LaMnInSe3 in Cmcm was studied in r2SCAN+rVV10, where its formation energy relative to the convex hull equals 118 meV per atom, its cohesive energy equals 4.36 eV/atom and its calculated density equals 5.23 g/cm3.
Within PBEsol, LaTi2InC in No. 123 is found to have a bulk modulus of 103 GPa.
Va(O) in Sr2BiV3O11 in No. 2 (site 2i at 0.47 0.66 0.41) was studied in r2SCAN with HSE06 band edges (remark: further charges may be stable), where its (1+/2+) thermodynamic transition level above the valence band edge equals 2.67 eV and its (1+/2+) thermodynamic transition level below the conduction band edge equals 1.37 eV.
Within r2SCAN, orthorhombic LiInS2 is found to have a magnetization M of 0.0 Bohr magnetons per atom.
BiCuMo2O8 in No. 1 was studied in r2SCAN, where its energy offset between the first and second valence bands equals 0.56 eV.
Within HISS, Cu in Fm-3m (+1% uniaxial strain along [001]) is found to have a DOS near EF (about ±0.2 eV) of 0.209 states/eV per atom and an average vF of 15.56 10⁵ m/s.
ScNiZn in No. 63 was studied in r2SCAN, where its atomic volume equals 15 A^3/atom.
An isolated Si solute atom in CaPd2P2 in No. 139 was studied in r2SCAN (remark: it replaces P; with a chemical potential of -0.46 eV for the replaced atom), where its E_sol relative to the pure solute element equals -0.39 eV.
LaAg2ZnF8 in No. 2 was studied in r2SCAN, where its bulk resistivity times mean free path along the axis where the product is largest equals 319 ×10⁻¹⁶ Ω m² and its current spin polarisation P equals -100 %.
Within HSE06 with spin–orbit coupling, holes in Mg(NO3)2 in Pa-3 (remark: The holes are so heavy that they may hop rather than move in bands, which the calculation assumes) is found to have a Seebeck coefficient α for a doping density of 1e+18/cm³ at 600 K of 956 μV/K, a Seebeck coefficient α for a doping density of 1e+19/cm³ at 600 K of 758 μV/K, a Seebeck coefficient α for a doping density of 1e+20/cm³ at 600 K of 560 μV/K and a Seebeck coefficient α for a doping density of 1e+21/cm³ at 600 K of 361 μV/K.
Within PBEsol+DMFT, IrRhGe4 in No. 123 is found to have a largest paramagnetic-state d-shell local moment at long times of 0.000 μ_B, a largest unscreened (instantaneous) d-shell local moment of 1.147 μ_B and a quasiparticle mass enhancement 1/Z of 1.012.
Within r2SCAN, Hf2FeAl3 in No. 166 is found to have a spectral reflectance R(λ) at 450 nm of 49 %, a spectral reflectance R(λ) at 550 nm of 50 %, a spectral reflectance R(λ) at 633 nm of 51 % and a spectral reflectance R(λ) at 650 nm of 52 %.
Within r2SCAN+rVV10, YbTe2 in P4/nmm is found to have a formation energy relative to the convex hull of 46 meV per atom, a cohesive energy of 3.66 eV/atom, a calculated density of 8.18 g/cm3 and a formation energy with SOC of -1.248 eV/atom.
a MnRuCoSi(110) slab in No. 216 (8.1 Å film) was studied in r2SCAN, where its magnetization M equals 1.1 Bohr magnetons per atom.
PbBiO2I in Cmcm was studied in r2SCAN, where its m*_DOS (electrons) equals 0.41 m0, its NC (300 K) equals 6.5e+18 per cm³, its energy offset of the second conduction band from the first equals 0.03 eV, its mh* equals 1.2 m0, its hole DOS mass mdh equals 5.9 m0 and its effective valence band density of states (300 K) equals 3.6e+20 per cm³.
Within r2SCAN, V4WS8 in No. 194 is found to have a bulk resistivity times mean free path along the axis where the product is largest of 429 ×10⁻¹⁶ Ω m² and a current spin polarisation P of -51 %.
TiCoGeSi in Pmn21 was studied in SevenNet-0 (machine-learned potential), where its atomic volume equals 13 A^3/atom.
Al2TiO5 in No. 58 (+2% biaxial strain in the (010) plane) was studied in r2SCAN, where its average electron effective mass equals 2.33 m0.
Within r2SCAN, NiRh6Ir2 in No. 2 is found to have a Ni-site Vzz of 0.30 ×10²¹ V/m², a Ni quadrupolar asymmetry parameter ηQ of 0.96, a magnitude of the Ni quadrupole coupling constant of 1.16 MHz and a highest Ni NQR frequency of 0.662 MHz.
Within rev-vdW-DF2, IrAs3 in No. 204 is found to have a formation enthalpy of -0.4 eV/atom.
Within r2SCAN, Li2CaSnF8 in No. 82 is found to have a basal-plane hole effective mass of 21 m0 and an effective mass of holes in the c direction of 3.9 m0.
Within PBEsol, KGaSe2 in No. 15 is found to have a transverse sound velocity vt of the polycrystalline aggregate of 1.497 km s⁻¹ and a θD from elastic constants of 161.1 K.
ZrCuSiP in No. 129 was studied in WC, where its DOS near EF (about ±0.4 eV) equals 0.196 states/eV per atom.
Within evGW@r2SCAN, GeSe in No. 62 (on the lattice of SnSe) is found to have a calculated band-gap energy of 1.8 eV. Experimentally, unstrained GeSe (orthorhombic, Pnma) has a band gap of 1.16 eV.